DFT results

RbRuO3 (space group R-3m) by PBEsol+DMFT → electronic heat capacity coefficient 7.565 mJ/(mol K²)
Mn2Fe2Co (space group R3m) by PBEsol+DMFT → electronic heat capacity coefficient 32.785 mJ/(mol K²)
tetragonal PtNi3Ge2 (platinum nickel germanide) (space group P4mm, tetragonal) by PBEsol+DMFT → electronic heat capacity coefficient 3.402 mJ/(mol K²)
tetragonal ScCr2Si2 (scandium chromium silicide) (space group I4/mmm, tetragonal) by PBEsol+DMFT (remark: not the ground state) → electronic heat capacity coefficient 26.510 mJ/(mol K²)
trigonal PtNi3Al6 intermetallic (space group P3m1, trigonal) by PBEsol+DMFT → electronic heat capacity coefficient 6.22 mJ/(mol K²)
monoclinic Cu2VTeS3 (space group Cm, monoclinic) by PBEsol+DMFT → electronic heat capacity coefficient 11.662 mJ/(mol K²)
hexagonal Zr3NbGa2C2 (zirconium niobium gallium carbide) (space group P-6m2, hexagonal) by PBEsol+DMFT → electronic heat capacity coefficient 5.680 mJ/(mol K²)
orthorhombic Co5Au intermetallic (space group Cmmm, orthorhombic) by PBEsol+DMFT → electronic heat capacity coefficient 181.02 mJ/(mol K²)
ε-cobalt (Co) (space group P4132, cubic), -4.5% biaxial strain in the (110) plane by PBEsol+DMFT → electronic heat capacity coefficient 14.85 mJ/(mol K²); vs experiment: unstrained Co (P63/mmc): Sommerfeld coefficient 4.73 mJ/(mol K²) (low-temperature specific heat)
trigonal Ni2Cu intermetallic (space group P-3m1, trigonal), +1.5% biaxial strain in the (0001) plane, other dimensions held by PBEsol+DMFT → electronic heat capacity coefficient 43.89 mJ/(mol K²)
rhombohedral Ir4NiSi2 (iridium nickel silicide) (space group R-3m, rhombohedral) by PBEsol+DMFT → electronic heat capacity coefficient 10.339 mJ/(mol K²)
hexagonal Y6MnAs2 (yttrium manganese arsenide) (space group P-62m, hexagonal), (10-10) surface plane, 6.7 Å film by PBEsol+DMFT → electronic heat capacity coefficient 64.917 mJ/(mol K²)
tetragonal WV2 intermetallic (space group I41/amd, tetragonal) by PBEsol+DMFT → electronic heat capacity coefficient 4.224 mJ/(mol K²)
orthorhombic CoNi5Cu10 intermetallic (space group Cmmm, orthorhombic) by PBEsol+DMFT → electronic heat capacity coefficient 97.57 mJ/(mol K²)
rhombohedral Co2PtNi2 intermetallic (space group R-3m, rhombohedral), (10-11) surface plane, 4.4 Å film by PBEsol+DMFT → electronic heat capacity coefficient 178.00 mJ/(mol K²)
tetragonal Hf2VSi2 (hafnium vanadium silicide) (space group P4/mbm, tetragonal) by PBEsol+DMFT → electronic heat capacity coefficient 6.895 mJ/(mol K²)
orthorhombic ordered W0.5Mo0.5Ge2 (space group Cmmm, orthorhombic) by PBEsol+DMFT → electronic heat capacity coefficient 1.518 mJ/(mol K²)
cubic Ti3AlN (titanium aluminum nitride) (space group Pm-3m, cubic), +3.6% uniaxial strain along [001] by PBEsol+DMFT → electronic heat capacity coefficient 8.595 mJ/(mol K²)
tetragonal ordered W0.5Mo0.5Pd2 (space group P4/mmm, tetragonal) by PBEsol+DMFT → electronic heat capacity coefficient 5.619 mJ/(mol K²)
monoclinic Ru3Co3Ni2Al4 intermetallic (space group P2/m, monoclinic), (100) surface plane, 12.1 Å film by PBEsol+DMFT → electronic heat capacity coefficient 56.84 mJ/(mol K²)
Ti4AgAl3 (space group I4/mmm) by PBEsol+DMFT → electronic heat capacity coefficient 22.408 mJ/(mol K²)
tetragonal HfNb2Pt intermetallic (space group P42/mmc, tetragonal), on the lattice of TiNb2Pt by PBEsol+DMFT → electronic heat capacity coefficient 5.952 mJ/(mol K²)
tetragonal CrFe2Rh intermetallic (space group I4/mmm, tetragonal) by PBEsol+DMFT → electronic heat capacity coefficient 25.780 mJ/(mol K²)
tetragonal PdRh2Ga3 intermetallic (space group P4/mmm, tetragonal) by PBEsol+DMFT → electronic heat capacity coefficient 5.430 mJ/(mol K²)
cubic Mg4Co3PtSb4 (magnesium cobalt platinum antimonide) (space group P-43m, cubic) by PBEsol+DMFT → electronic heat capacity coefficient 36.35 mJ/(mol K²)
tetragonal CaFe2B2 (calcium iron boride) (space group I4/mmm, tetragonal), at 2 GPa by PBEsol+DMFT → electronic heat capacity coefficient 26.310 mJ/(mol K²)
hexagonal RuCo5Cu2 intermetallic (space group P-6m2, hexagonal), +3.38% shear strain between [11-20] and [0001] by PBEsol+DMFT → electronic heat capacity coefficient 82.08 mJ/(mol K²)
hexagonal Ti4PbC2Se (space group P-6m2, hexagonal), on the lattice of Zr4PbC2Se by PBEsol+DMFT → electronic heat capacity coefficient 13.872 mJ/(mol K²)
tetragonal SrCrFeP2 (strontium chromium iron phosphide) (space group I-4m2, tetragonal) by PBEsol+DMFT → electronic heat capacity coefficient 53.30 mJ/(mol K²)
L10 VIr by PBEsol+DMFT → electronic heat capacity coefficient 6.536 mJ/(mol K²)
orthorhombic NiPSiO (space group Pmc21, orthorhombic) by PBEsol+DMFT → electronic heat capacity coefficient 11.540 mJ/(mol K²)
Co2Se3 (space group R-3c), (0001) surface, 7.7 Å film by PBEsol+DMFT → electronic heat capacity coefficient 7.405 mJ/(mol K²)